Simulation summary

* orthorhombic Rb<sub>2</sub>Li<sub>2</sub>ZrTe<sub>4</sub> (space group Ibam, orthorhombic): r2SCAN total spin moment 0.00 μB per formula unit
* CaSiBr (space group P-3m1): PBE total spin moment 0.00 μB per formula unit
* hexagonal Th<sub>5</sub>Ru<sub>19</sub>P<sub>12</sub> (space group P-62m, hexagonal): r2SCAN total spin moment 0.00 μB per formula unit
* orthorhombic Ta<sub>5</sub>Mn (space group Cmmm, orthorhombic): r2SCAN total spin moment 0.00 μB per formula unit
* orthorhombic Rh<sub>7</sub>Au<sub>5</sub>Be<sub>10</sub> (space group Amm2, orthorhombic): r2SCAN total spin moment 0.00 μB per formula unit
* monoclinic CoPd<sub>2</sub>Ni (space group Cm, monoclinic): revPBE (remark: another spin order may be lower) total spin moment 3.31 μB per formula unit
* monoclinic KBi<sub>2</sub> (space group P2<sub>1</sub>/m, monoclinic): r2SCAN+rVV10 total spin moment 0.00 μB per formula unit
* orthorhombic Ti<sub>2</sub>N<sub>2</sub>BrCl (space group Pmmn, orthorhombic): r2SCAN+D3 total spin moment 0.00 μB per formula unit
* trigonal Sr<sub>2</sub>Ca<sub>4</sub>N<sub>3</sub>Cl<sub>3</sub> (space group P-3m1, trigonal): r2SCAN total spin moment 0.00 μB per formula unit
* rhombohedral Bi<sub>2</sub>LaFeO<sub>6</sub> (space group R3, rhombohedral): WC (remark: another spin order may be lower) total spin moment 5.0 μB per formula unit
* orthorhombic TmPt<sub>4</sub> (space group Imma, orthorhombic): r2SCAN (remark: 4f moments left out) total spin moment 0.00 μB per formula unit
* hexagonal FePt<sub>2</sub> (space group P-62m, hexagonal): r2SCAN total spin moment 4.01 μB per formula unit
* monoclinic GdTaB<sub>3</sub> (space group P2<sub>1</sub>/m, monoclinic): PBE total spin moment 0.00 μB per formula unit
* Nd14Ti15O39S12 (space group C2): r2SCAN (remark: 4f moments left out) total spin moment 0.00 μB per formula unit
* monoclinic ZrMo<sub>2</sub>O<sub>8</sub> (zirconium(IV) molybdate) (space group C2/m, monoclinic): optB86b-vdW total spin moment 0.00 μB per formula unit
* orthorhombic Ta<sub>2</sub>WOs<sub>3</sub>Si<sub>3</sub> (space group Ima2, orthorhombic): PBE total spin moment 0.00 μB per formula unit